Compound  Symmetry  System  measured  Method  Remark  Result
BaGaCuS3  Cmcm, #63  -  -  r2SCAN  -  density 4.909 g/cm³; mean distance to the nearest neighbour 2.470 Å; lattice constant a 3.825 Å; lattice constant b 13.12 Å; lattice constant c 9.890 Å; mean distance from the Ga site to its 6 nearest neighbours 2.554 Å
Ce3PtIn11  P4/mmm, #123  -  -  r2SCAN  -  density 8.29 g/cm³
BaCa5HfO8  Immm  -  -  HSE06  -  density 4.587 g/cm³; mean distance to the nearest neighbour 2.272 Å; lattice constant a 6.754 Å; lattice constant b 7.061 Å; lattice constant c 9.780 Å; mean distance from Ba to its 6 nearest neighbours 2.567 Å
AsSbSe3 glass  -  -  -  r2SCAN+rVV10  a learned potential made the glass  density 4.850 g/cm³; Young's modulus 17.5 GPa; mean coordination 2.47; mean bond length 2.538 Å; formation energy -0.109 eV/atom
amorphous Sb35As20Sn15Se30  -  -  -  r2SCAN+rVV10  a learned potential made the glass  density 5.65 g/cm³
V2ZnC  P63/mmc  -  -  r2SCAN  -  density 6.31 g/cm³; energy above competing phases 6 meV/atom; cohesive energy 5.04 eV/atom; states at Fermi level 0.42 per eV per atom
VO  Pm-3m  -  VO (cubic, Fm-3m): cohesive energy = 6.1555 eV per atom (0 K); VO (rock-salt, Fm-3m): density = 5.6 g/cm³ (stoichiometric VO1.00 with many lattice vacancies, pycnometry)  r2SCAN  -  density 5.62 g/cm³; energy above competing phases 67 meV/atom; cohesive energy 5.95 eV/atom; states at Fermi level 0.49 per eV per atom
FeNb3S6  P6_322, #182  -  density = 4.99 g/cm³ (X-ray)  r2SCAN  -  density 4.90 g/cm³; energy above competing phases -21 meV/atom; cohesive energy 5.37 eV/atom; states at Fermi level 0.48 per eV per atom
glassy NiMoB (atomic ratio Ni:Mo:B = 50:17:33)  -  -  -  r2SCAN  a learned potential made the glass  density 8.290 g/cm³; mean coordination 11.7; mean bond length 2.387 Å; formation energy -0.127 eV/atom
RuNbO4  I41md  -  -  PBEsol  -  density 6.50 g/cm³; energy above competing phases 31 meV/atom; states at Fermi level 0.44 per eV per atom
Ti4Tl2C3  P-3m1  -  -  r2SCAN  -  density 8.29 g/cm³; energy above competing phases 90 meV/atom; cohesive energy 5.76 eV/atom; states at Fermi level 0.48 per eV per atom
CoNiAu2Sn8  Cmmm  -  -  r2SCAN  -  density 9.018 g/cm³; mean distance to the nearest neighbour 2.739 Å
BaNi6P2  P4/mmm, #123  -  -  r2SCAN  -  density 6.86 g/cm³
GeAsSbTe glass (atomic ratio Ge:As:Sb:Te = 33:30:6:31)  -  -  -  r2SCAN+rVV10  a learned potential made the glass  density 5.42 g/cm³
Lu2CoAl4Ge2  I4/mmm, #139  -  -  r2SCAN  -  density 6.96 g/cm³; energy above competing phases -50 meV/atom; cohesive energy 4.58 eV/atom; states at Fermi level 0.18 per eV per atom
GaSi2PO2N4  P2_1, #4  -  -  r2SCAN  -  density 3.36 g/cm³; energy above competing phases 14 meV/atom; cohesive energy 5.49 eV/atom
ZnAlN  P3  -  -  r2SCAN  -  density 4.86 g/cm³; energy above competing phases 81 meV/atom; cohesive energy 4.29 eV/atom; states at Fermi level 0.12 per eV per atom
TaW  Pm-3m, #221  -  -  r2SCAN  -  density 17.96 g/cm³; mean distance to the nearest neighbour 2.798 Å; lattice constant a 3.231 Å; mean distance from Ta to its 8 nearest neighbours 2.798 Å
Sc4FeAl3  Im-3m  -  -  r2SCAN  -  density 3.52 g/cm³; energy above competing phases 49 meV/atom; cohesive energy 4.30 eV/atom; states at Fermi level 0.47 per eV per atom
Nb15TcC16  I4mm, #107  -  -  r2SCAN  -  density 7.69 g/cm³; energy above competing phases 158 meV/atom; cohesive energy 7.47 eV/atom; states at Fermi level 0.36 per eV per atom
Ga7P3AsSb3  Imm2, #44  -  -  PBEsol  -  density 6.164 g/cm³; mean distance to the nearest neighbour 2.568 Å; lattice constant a 3.719 Å; lattice constant b 5.295 Å; lattice constant c 27.94 Å; mean distance from the Ga site to its 6 nearest neighbours 2.728 Å
Cr4CoIr3  I4/mmm  -  -  r2SCAN  -  density 13.3 g/cm³
ScTiN2  C2/m, #12  NSP calculation  -  r2SCAN  -  density 4.87 g/cm³; cohesive energy 6.62 eV/atom; states at Fermi level 0.269 per eV per atom
La2O2Se  P-3m1, #164  -  -  r2SCAN  -  density 6.20 g/cm³; energy above competing phases -116 meV/atom; cohesive energy 6.61 eV/atom